{"compound": "Re3Ir", "space_group": "Pm-3m", "method": "r²SCAN", "unit cell volume (Z = 1) [Å³]": 58.15}
{"compound": "Y4In3Al(AsO4)8", "space_group": "I-42m", "method": "B3LYP", "unit cell volume [Å³]": 1226, "number of formula units Z": 2}